Simulation summary

| Formula | Space group | Functional | Result |
|---|---|---|---|
| Ga2MgSiN4 | I-42m, #121 | r2SCAN | cell volume V 175.4 Å³; number of formula units Z 2; volume per atom 10.96 Å³ |
| SnZnEr | P63/mmc, #194 | MACE-MPA-0 (machine-learned potential) | cell volume (Z = 2) 134.2 Å³; volume per atom 22.37 Å³ |